Simulation summary

Crystal; Symmetry; System; Functional; Remark; Result; experimental value
MgMn5SSe5; Cm; -; SevenNet-0 (machine-learned potential); "not the ground state; without LO-TO splitting"; highest phonon wavenumber at q = 0 (without LO–TO splitting) 218 cm-1; -
monoclinic ordered K0.5Na0.5GaTi2O6; #11; -; DFT-r2SCAN; -; E_f -2.8 eV per atom; -
La5Se5S2; C2/m; -; r²SCAN+rVV10; -; "absorption cross section per unit volume of a small sphere in water from 400 to 700 nm 2.1 μm²/μm³; absorption cross section per unit volume of a small sphere in water from 700 to 1350 nm 3.9 μm²/μm³"; -
cubic BaSnO3; Pm-3m; electrons; HSE06 with spin–orbit coupling; -; "S (300 K, doping 1e+18 cm⁻³) -291 uV/K; S (300 K, doping 1e+19 cm⁻³) -118 uV/K; S (300 K, doping 1e+20 cm⁻³) -30 uV/K"; -
tetragonal BaGa4; #139; spin-orbit: if heavy; DFT-r2SCAN; -; ρ(300 K) for 8 nm × 8 nm wire (r2SCAN, SOC-corrected where applicable) 41.2 μΩ cm; -
monoclinic CaGeS4Sr; #11; -; DFT-r2SCAN; -; "mean atoms-in-molecules (AIM) basin volume for Sr 19.3 Å3; mean atoms-in-molecules (AIM) basin volume for Ca 13.9 Å3; mean atoms-in-molecules (AIM) basin volume for Ge 11.9 Å3; mean atoms-in-molecules (AIM) basin volume for S 31.2 Å3"; -
cubic KMgF3(110) covered by trigonal Si3N4(10-10); -; -; r²SCAN+rVV10 with HSE06 band edges; -; "valence band step from the substrate to the film 3.80 eV; conduction band step from the substrate to the film 0.146 eV"; -
monoclinic ordered Sc0.8Ga0.2N; #12; -; HISS; -; "computed minimum vertical band gap 2.888 eV; hole conductivity effective mass (directional harmonic mean) 0.469 m_0"; -
monoclinic Ba10CuO30W5Zn4; #12; -; r²SCAN shifted to the HSE06 gap; -; "direct absorption onset at α = 1 μm⁻¹ 4.30 eV; computed absorption edge offset above E_g 0.86 eV; direct absorption onset at α = 10 μm⁻¹ 6.28 eV; α_direct at λ = 589 nm 0.00 per μm; ideal solar cell efficiency for a 0.5 μm thick absorber with direct absorption only 0.0 %"; -
cubic F6Fr2GdRb; #225; -; DFT-r2SCAN; -; "first-neighbor distance r(Gd–F) 2.21 angstrom; first-neighbor distance r(Rb–F) 2.68 angstrom; first-neighbor distance r(Fr–F) 3.47 angstrom"; -
monoclinic Ga2O7V2; #15; -; r²SCAN+U shifted to the HSE06 gap; -; "computed absorption edge offset above E_g 0.06 eV; direct absorption onset at α = 10 μm⁻¹ 2.50 eV; α_direct at λ = 589 nm 0.00 per μm; ideal solar cell efficiency for a 0.5 μm thick absorber with direct absorption only 12.8 %"; -
hexagonal rubidium antimonide; -; -; r²SCAN+rVV10; -; "ΔE_hull 0.0 meV atom⁻¹; crystal binding energy relative to isolated atoms 1.84 eV per atom; ρ 3.28 g/cm³; spin-orbit-corrected formation energy per atom -0.515 eV per atom"; Rb3Sb (cubic): density 3.64 g/cm³ (X-ray density)
monoclinic AgF2O2Ta; #11; -; DFT-r2SCAN; -; average electron effective mass 0.92 m_0; -
tetragonal Ba2LaO8TaZn2; #123; -; r²SCAN with spin–orbit coupling; The undoped crystal's own electrons and holes change the coefficient by 10 μV/K or more up to 10¹⁸ per cm³ at 300 K, up to 10¹⁹ at 600 K and up to 10²⁰ at 900 K, and the second set's often at heavier doping and lower temperature too. Those values, of which some even have their sign reversed, hang on the gap, and on giving electrons and holes the same relaxation time. r2SCAN usually makes a gap too narrow. HSE06 gives these bands a gap of 1.27 eV; "ratio of electrical conductivity to relaxation time at 300 K without doping 0.025 ×10¹⁸ per Ω m s; ratio of electrical conductivity to relaxation time at 600 K without doping 0.62 ×10¹⁸ per Ω m s; ratio of electrical conductivity to relaxation time at 900 K without doping 2.1 ×10¹⁸ per Ω m s"; -
monoclinic CuLaTe2; #14; -; r²SCAN+rVV10; -; magnetization M 0.0 μB per atom; -
SrHBr; P4/nmm; at 300 K; DFT-r2SCAN; -; "phonon thermal conductivity 3.4 W/m·K; isotopically pure lattice thermal conductivity 3.5 W/m·K; κ_L at 100 nm grain size 2.9 W/m·K; lattice thermal diffusivity 2.4 mm²/s; isochoric volumetric heat capacity 1.43 MJ/(m³ K); heat-capacity-weighted phonon–phonon linewidth in per cent of frequency 2.7"; -